formula & space group & system & method & average Mössbauer isomer shift (IS) referenced to CaSnO$_3$ or SnO$_2$ [mm/s] \\
\hline
Sr$_5$Al$_2$Sn$_5$ & #12 & 119Sn Mössbauer spectrum & DFT-r2SCAN & 2.10 \\
Rh$_4$Sn$_3$As & #6 & 119Sn Mössbauer spectrum & DFT-r2SCAN & 1.73 \\